Computed values

Task: estimate the DFT-r2SCAN result for tetragonal Nb5Sb4 in I4/m.
Answer: 4d-projected electron count per Nb site in the occupied bands 4.4, mean energy of the filled niobium 4d states measured from the Fermi level -2.10 eV, 5s-projected electron count per Sb site in the occupied bands 1.5, mean energy of the filled antimony 5s states measured from the Fermi level -9.68 eV, 5p-projected electron count per Sb site in the occupied bands 3.3 and mean energy of the filled antimony 5p states measured from the Fermi level -3.27 eV

Task: estimate the DFT-r2SCAN result for hexagonal Ca3IrGa3Ge2 in P-62m.
Answer: 4s-projected electron count per Ge site in the occupied bands 1.5, mean energy of the filled germanium 4s states measured from the Fermi level -8.09 eV, 4p-projected electron count per Ge site in the occupied bands 3.5 and mean energy of the filled germanium 4p states measured from the Fermi level -1.93 eV

Q: What does r2SCAN+U give for tetragonal GaVMoO6 in P42nm?
A: The 4s-projected electron count per Ga site in the occupied bands is 0.5, the occupied Ga 4s band center relative to the valence band maximum is -6.62 eV, the 4p-projected electron count per Ga site in the occupied bands is 0.7, the occupied Ga 4p band center relative to the valence band maximum is -4.93 eV, the 3d-projected electron count per V site in the occupied bands is 2.9 and the occupied V 3d band center relative to the valence band maximum is -3.07 eV.

Q: What does DFT-r2SCAN give for monoclinic silicon(IV) oxide in Cm?
A: The 3p-projected electron count per Si site in the occupied bands is 0.9, the occupied Si 3p band center relative to the valence band maximum is -4.58 eV, the 2p-projected electron count per O site in the occupied bands is 5.2 and the occupied O 2p band center relative to the valence band maximum is -2.71 eV.

Task: estimate the DFT-r2SCAN result for orthorhombic Sc4IrGa3 in Pmm2.
Answer: 3d-projected electron count per Sc site in the occupied bands 1.8, mean energy of the filled scandium 3d states measured from the Fermi level -1.76 eV, 5d-projected electron count per Ir site in the occupied bands 8.1, mean energy of the filled iridium 5d states measured from the Fermi level -2.75 eV, 4s-projected electron count per Ga site in the occupied bands 1.2 and mean energy of the filled gallium 4s states measured from the Fermi level -6.60 eV

Q: What does r2SCAN+rVV10 give for monoclinic CsScIn2Br6 in P21/c?
A: The 5p-projected electron count per Cs site in the occupied bands is 6.0, the occupied Cs 5p band center relative to the valence band maximum is -8.20 eV, the 3d-projected electron count per Sc site in the occupied bands is 1.5, the 5s-projected electron count per In site in the occupied bands is 1.9, the occupied In 5s band center relative to the valence band maximum is -2.67 eV and the 5p-projected electron count per In site in the occupied bands is 0.9.

Q: What does DFT-r2SCAN give for Sc2Zn3Ga2 in C2/m?
A: The 3d-projected electron count per Sc site in the occupied bands is 2.0, the mean energy of the filled scandium 3d states measured from the Fermi level is -1.62 eV, the 3d-projected electron count per Zn site in the occupied bands is 9.9, the mean energy of the filled zinc 3d states measured from the Fermi level is -7.65 eV, the 4s-projected electron count per Ga site in the occupied bands is 1.4 and the mean energy of the filled gallium 4s states measured from the Fermi level is -6.77 eV.

Q: What does r2SCAN+rVV10 give for trigonal Cs2LiRhBr6 in P-3m1?
A: The 5p-projected electron count per Cs site in the occupied bands is 6.0, the occupied Cs 5p band center relative to the valence band maximum is -7.07 eV, the 4d-projected electron count per Rh site in the occupied bands is 7.8, the occupied Rh 4d band center relative to the valence band maximum is -1.90 eV, the 4p-projected electron count per Br site in the occupied bands is 5.5 and the occupied Br 4p band center relative to the valence band maximum is -1.97 eV.

Task: estimate the DFT-r2SCAN result for tetragonal PrNi2P2 in I4/mmm.
Answer: 5d-projected electron count per Pr site in the occupied bands 2.5, 3d-projected electron count per Ni site in the occupied bands 8.9, mean energy of the filled nickel 3d states measured from the Fermi level -2.35 eV, 3p-projected electron count per P site in the occupied bands 3.7 and mean energy of the filled phosphorus 3p states measured from the Fermi level -4.84 eV

Task: estimate the DFT-r2SCAN result for tetragonal HfMnAu4 in P4/mmm.
Answer: 5d-projected electron count per Hf site in the occupied bands 3.1, mean energy of the filled hafnium 5d states measured from the Fermi level -3.46 eV, 3d-projected electron count per Mn site in the occupied bands 5.5, mean energy of the filled manganese 3d states measured from the Fermi level -3.37 eV, 5d-projected electron count per Au site in the occupied bands 9.6 and mean energy of the filled gold 5d states measured from the Fermi level -5.15 eV

Task: estimate the DFT-r2SCAN result for rock-salt YAs in Fm-3m.
Answer: 4d-projected electron count per Y site in the occupied bands 1.9, 4s-projected electron count per As site in the occupied bands 1.5, mean energy of the filled arsenic 4s states measured from the Fermi level -10.35 eV, 4p-projected electron count per As site in the occupied bands 4.0 and mean energy of the filled arsenic 4p states measured from the Fermi level -2.27 eV

Task: estimate the DFT-r2SCAN result for cubic Fe6NiGaN2 in Fm-3m.
Answer: 3d-projected electron count per Fe site in the occupied bands 6.6, mean energy of the filled iron 3d states measured from the Fermi level -2.83 eV, 3d-projected electron count per Ni site in the occupied bands 8.8, mean energy of the filled nickel 3d states measured from the Fermi level -1.98 eV, 4s-projected electron count per Ga site in the occupied bands 1.3 and mean energy of the filled gallium 4s states measured from the Fermi level -7.95 eV

Q: What does r2SCAN+rVV10 give for (H5O2)(BF4) in P21/c?
A: The 1s-projected electron count per H site in the occupied bands is 0.4, the occupied H 1s band center relative to the valence band maximum is -6.31 eV, the 2p-projected electron count per B site in the occupied bands is 0.8, the occupied B 2p band center relative to the valence band maximum is -4.62 eV, the 2p-projected electron count per O site in the occupied bands is 5.0 and the occupied O 2p band center relative to the valence band maximum is -3.34 eV.

Q: What does DFT-r2SCAN give for rhombohedral Mn4Co8Al3Ge in R-3m?
A: The 4s-projected electron count per Ge site in the occupied bands is 1.4, the mean energy of the filled germanium 4s states measured from the Fermi level is -9.89 eV, the 4p-projected electron count per Ge site in the occupied bands is 3.2 and the mean energy of the filled germanium 4p states measured from the Fermi level is -4.46 eV.

Task: estimate the DFT-r2SCAN result for rhombohedral CsRbGa2H8 in R-3m.
Answer: 4p-projected electron count per Ga site in the occupied bands 2.2, occupied Ga 4p band center relative to the valence band maximum -0.55 eV, 1s-projected electron count per H site in the occupied bands 1.2 and occupied H 1s band center relative to the valence band maximum -1.30 eV

Task: estimate the DFT-r2SCAN result for monoclinic Na3Cr2P3S12 in P21/c.
Answer: 3d-projected electron count per Cr site in the occupied bands 4.7, occupied Cr 3d band center relative to the valence band maximum -1.81 eV, 3p-projected electron count per P site in the occupied bands 2.8, 3p-projected electron count per S site in the occupied bands 4.6 and occupied S 3p band center relative to the valence band maximum -2.44 eV